NiCoRu₂Sr₄Si₄ [C2] / optPBE-vdW (remark: doubtful: it includes the strain energy of another functional's geometry) / energy relative to the I4̄2m ordering 5.768 meV per atom